First-principles data

r²SCAN predicts that NbZrAs in Pmmn, #59 has an absorption of a small sphere in water (400 to 700 nm) of 12 μm²/μm³ and an absorption of a small sphere in water (700 to 1350 nm) of 5.1 μm²/μm³.

r²SCAN gives MgIn5Sn2 in Pbam an absorption of a small sphere in water (400 to 700 nm) of 4.1 μm²/μm³ and an absorption of a small sphere in water (700 to 1350 nm) of 1.0 μm²/μm³.

r²SCAN gives AgCuPtPd in R3m, #160 an absorption of a small sphere in water (400 to 700 nm) of 18 μm²/μm³ and an absorption of a small sphere in water (700 to 1350 nm) of 4.6 μm²/μm³.

r²SCAN gives anti-CdI2-type Ti2O in P-3m1 an absorption of a small sphere in water (400 to 700 nm) of 16 μm²/μm³ and an absorption of a small sphere in water (700 to 1350 nm) of 4.9 μm²/μm³.

r²SCAN gives Sn4Au4Sr3 in Immm, #71 an absorption of a small sphere in water (400 to 700 nm) of 25 μm²/μm³ and an absorption of a small sphere in water (700 to 1350 nm) of 6.6 μm²/μm³.

r²SCAN predicts that SnNb6Sb in Pm-3, #200 has an absorption of a small sphere in water (400 to 700 nm) of 11 μm²/μm³ and an absorption of a small sphere in water (700 to 1350 nm) of 3.8 μm²/μm³.

r²SCAN gives SnAu3Ba in P4/nmm, #129 an absorption of a small sphere in water (400 to 700 nm) of 24 μm²/μm³ and an absorption of a small sphere in water (700 to 1350 nm) of 6.7 μm²/μm³.

r²SCAN gives LaYNi2Si4 in Amm2 an absorption of a small sphere in water (400 to 700 nm) of 16 μm²/μm³ and an absorption of a small sphere in water (700 to 1350 nm) of 7.0 μm²/μm³.